Calculations on Ag2CdGeTe3S [Cm] (Cm order with 67% unlike pairs) with PET-OMat-S (machine-learned potential) yield a configurational energy relative to the ordered P1 structure containing 67% unlike pairs of 4.085 meV/atom. Calculations on Ca2AlIn3O8 [Pm] with HSE yield a bulk modulus B of 128 GPa. With r²SCAN, we obtain for marcasite-type OsAs2 (110) (top layer As, then As and 2 Os, from the bulk band edges) an E_vac − E_CBM of 4.66 eV. With r²SCAN, we obtain for SrBa2YTe4 [P2/m] a bulk modulus B of 39 GPa. Calculations on CoAsO4 [C2/m] (-1.2% biaxial strain in the (100) plane) with HSE06+D3(BJ) yield a frequency of the lowest Γ-point optical mode (negative values denote imaginary frequencies) of 253.9 cm^-1. Calculations on Sr4Al3Si [Pmm2] with r²SCAN yield a resistivity × MFP, worst axis of 59.7 ×10⁻¹⁶ Ω m² and a degree of transport spin polarisation of -10 %. Calculations on LaPd2SnSb [P4/nmm] with r²SCAN yield an absorptive part of the interband relative permittivity at 3 eV of 12 and an absorptive part of the interband relative permittivity at 5 eV of 8.1. Calculations on the Pd 3d core level of Mg2Pd [Fd-3m] (reference: palladium, in space group 225) with r²SCAN yield a binding energy relative to the Fermi level of 336.51 eV, a core-level shift of 1.43 eV, an initial-state contribution to the core-level shift of 0.56 eV and a screening contribution to ΔEB of 0.86 eV. Calculations on bismuth tribromide [C2/m] with r2SCAN+rVV10 yield a calculated band gap of 3.03 eV. With r²SCAN, we obtain for Mg2Sn3O8 (11-20) [P63mc] (top layer O, then a half-occupied layer of Sn2O2 and Mg2SnO4, from the bulk band edges) an E_vac − E_CBM of 4.08 eV. With r²SCAN, we obtain for HfZr5Si4 [P4/m] an absorption cross section per particle volume (C_abs/V) for a small sphere immersed in water, 400 to 700 nm of 14 μm²/μm³ and an absorption cross section per particle volume (C_abs/V) for a small sphere immersed in water, 700 to 1350 nm of 6.0 μm²/μm³. With HSE, we obtain for La3CuSnSe7 [P63] a calculated minimum vertical band gap of 2.309 eV. Calculations on Ca5MgZn6 [Immm] with r²SCAN yield an average partial charge on calcium by Bader partitioning of 1.28 e, an average partial charge on magnesium by Bader partitioning of 1.43 e and an average partial charge on zinc by Bader partitioning of -1.31 e. Calculations on Fe9Ga7O24 [P1] with r2SCAN+U yield a bulk modulus B of 192 GPa. Calculations on half-Heusler ZrPdPb (at 300 K) with r²SCAN yield a frequency below which phonons contribute 50% of κL of 43 cm^-1 and a frequency below which phonons contribute 90% of κL of 88 cm^-1. With HSE06 with spin–orbit coupling, we obtain for holes in wurtzite beryllium selenide a thermoelectric power (TEP) at 600 K with doping of 1e+18 per cubic centimetre of 552 μV/K, a thermoelectric power (TEP) at 600 K with doping of 1e+19 per cubic centimetre of 358 μV/K, a thermoelectric power (TEP) at 600 K with doping of 1e+20 per cubic centimetre of 186 μV/K and a thermoelectric power (TEP) at 600 K with doping of 1e+21 per cubic centimetre of 65 μV/K. Calculations on electrons in the conduction band of Ba3Y2WO9 [P-3m1] with HSE06 with spin–orbit coupling yield a thermoelectric power (TEP) at 900 K with doping of 1e+18 per cubic centimetre of -768 μV/K, a thermoelectric power (TEP) at 900 K with doping of 1e+19 per cubic centimetre of -570 μV/K, a thermoelectric power (TEP) at 900 K with doping of 1e+20 per cubic centimetre of -373 μV/K and a thermoelectric power (TEP) at 900 K with doping of 1e+21 per cubic centimetre of -179 μV/K. With MACE-MPA-0 (machine-learned potential), we obtain for CaZnCu [P4/nmm] a volume per atom of 21.1 Å³ per atom. With a thermal average over PBEsol's bands (fitted to HSE06's), we obtain for MgCdSe2 [Pna21] (carriers: electrons) an electron conductivity effective mass (HSE06) of 0.187 mₑ. Calculations on Sc2MoAl3 [R-3m] with r²SCAN yield a d ln M/d ln V of 1.21 and an inverse volume compressibility of 112 GPa. With r²SCAN, we obtain for W2Fe6SiGe3 [I4mm] (-1.2% biaxial strain in the (001) plane) an out-of-plane strain ε⊥ for the (001) orientation of 1.091 %. With r2SCAN+U, we obtain for Y2CrRuO7 [Imma] a stiffness matrix element C44 of 99.9 GPa, a stiffness matrix element C55 of 112 GPa and a stiffness matrix element C66 of 102 GPa. Calculations on Gd2Cr2C3 [C2/m] with r²SCAN yield a maximum local spin magnetic moment μ_spin within a sphere of 6.97 μ_B. With r2SCAN+rVV10, we obtain for Ta4WSe10 [Cm] an average partial charge on tantalum by Bader partitioning of 1.66 e, an average partial charge on tungsten by Bader partitioning of 1.07 e and an average partial charge on selenium by Bader partitioning of -0.77 e. Calculations on NiFeSe4 [P21/c] with r²SCAN yield a √⟨u_a²⟩ of Ni at 298 K of 0.079 Å, a Ni rms displacement from equilibrium along b, ⟨u_b²⟩^(1/2), at 298 K of 0.076 Å, an rms displacement of Ni along c at 298 K of 0.076 Å, a √⟨u_a²⟩ of Fe at 298 K of 0.062 Å, a Fe rms displacement from equilibrium along b, ⟨u_b²⟩^(1/2), at 298 K of 0.062 Å and an rms displacement of Fe along c at 298 K of 0.061 Å. With r²SCAN, we obtain for NbWMo3 [C2/m] a Bader volume averaged over Nb sites of 14.7 Å^3, a Bader volume averaged over W sites of 17.4 Å^3 and a Bader volume averaged over Mo sites of 16.1 Å^3. Calculations on electrons in the conduction band of LaOSe [Cmce] with r2SCAN with spin–orbit coupling (remark: The undoped crystal's own electrons and holes change the coefficient by 10 μV/K or more up to 10¹⁹ per cm³ at 900 K, and the second set's often at heavier doping and lower temperature too. Those values hang on the gap, and on giving electrons and holes the same relaxation time. r2SCAN usually makes a gap too narrow. HSE06 gives these bands a gap of 1.38 eV) yield a max. power factor/τ (T = 300 K) of 88 ×10¹⁰ W/(m K² s), a max. power factor/τ (T = 600 K) of 140 ×10¹⁰ W/(m K² s) and a max. power factor/τ (T = 900 K) of 160 ×10¹⁰ W/(m K² s). With r2SCAN with HSE06 band edges, we obtain for Zn on Ge(111) an n-type barrier height of 0.68 eV and a p-type barrier height of -0.03 eV. With HSE06 with spin–orbit coupling, we obtain for electrons in LiNbF6 [R-3] (remark: The electrons are so heavy that they may hop rather than move in bands, which the calculation assumes) a max. power factor/τ (T = 300 K) of 4.9 ×10¹⁰ W/(m K² s), a max. power factor/τ (T = 600 K) of 3.3 ×10¹⁰ W/(m K² s) and a max. power factor/τ (T = 900 K) of 2.4 ×10¹⁰ W/(m K² s). With GGA-PBEsol, we obtain for Hf6GeAs2 [P-62m] a c33 of 219.8 GPa, a c44 of 84.96 GPa, a Poisson's ratio from the Hill-averaged bulk and shear moduli of 0.279, a longitudinal sound velocity vl (polycrystalline) of 4.414 km/s, a shear sound speed (polycrystalline) of 2.446 km/s and a θD from elastic constants of 305.3 K. Calculations on La3Ag4In4 [Immm] with r²SCAN yield an orbital-resolved DOS at EF for La 5d (eV⁻¹ per La atom) of 1.32, an orbital-resolved DOS at EF for La 4f (eV⁻¹ per La atom) of 0.11, an orbital-resolved DOS at EF for Ag 4d (eV⁻¹ per Ag atom) of 0.055, an orbital-resolved DOS at EF for In 5s (eV⁻¹ per In atom) of 0.033 and an orbital-resolved DOS at EF for In 5p (eV⁻¹ per In atom) of 0.42. With r²SCAN, we obtain for Cu3Ag3Al2 [P-62m] (on the lattice of Au3Ag3Al2) a room-temperature resistivity of 15.8 μΩ-cm.